Calculations on cubic lithium sulfide (111)/rhombohedral RbNdS2(0001) with r²SCAN+rVV10 yield a work of separation of 0.51 J/m2, a smallest cross-interface atomic separation of 2.51 angstrom and an interface dipole of 3.83 eV.
With r2SCAN meta-GGA, we obtain for BaSr3Zn4 (P4/mmm) an ε′(633 nm) of -7.9 and an ε_2 at 633 nm of 12.
Calculations on Tl2Ti2O5 (C2/m, No. 12) with r2SCAN meta-GGA yield an electron effective mass m* of 0.56 m₀.
Calculations on holes in the valence band of Ca3Ga2O6 (I4/mmm, No. 139) with r²SCAN with spin–orbit coupling yield a thermoelectric power at 300 K and a carrier density of 1e+18 cm⁻³ of 553 uV/K, a thermoelectric power at 300 K and a carrier density of 1e+19 cm⁻³ of 354 uV/K, a thermoelectric power at 300 K and a carrier density of 1e+20 cm⁻³ of 159 uV/K and a thermoelectric power at 300 K and a carrier density of 1e+21 cm⁻³ of 50 uV/K.
Calculations on Ni8In2As (P4/mmm, No. 123) with r2SCAN meta-GGA (remark: metallic, and in good metals electrons carry most of the heat) yield a bulk-to-shear modulus ratio of 2.73, a longitudinal sound velocity of 5.30 km s⁻¹, a transverse elastic wave velocity v_t of 2.63 km s⁻¹, a Debye-averaged speed of sound of 2.95 km s⁻¹, a T_D of 376 K and a glass limit of κ_lat of 1.1 W/mK.
With r2SCAN meta-GGA, we obtain for Ce2VZnAs2O2 (P-4m2, No. 115) a number of electrons in occupied 5d states per Ce atom of 1.5, an occupied Ce 5d band center relative to the Fermi level of -4.89 eV, a number of electrons in occupied 4f states per Ce atom of 1.2, an occupied Ce 4f band center relative to the Fermi level of -0.89 eV, a number of electrons in occupied 3d states per V atom of 4.0 and an occupied V 3d band center relative to the Fermi level of -1.70 eV.
With r2SCAN meta-GGA, we obtain for NbV2Al4 (I4/mmm, No. 139) an ε′(633 nm) of 13 and an ε_2 at 633 nm of 22.
With r²SCAN+rVV10, we obtain for Cs3La2PuS6 (C2/m, No. 12) a ΔE_hull of 3 meV atom⁻¹, an E_coh of 4.86 eV atom⁻¹, a calculated density of 4.87 g/cc and a formation energy with SOC of -2.106 eV atom⁻¹.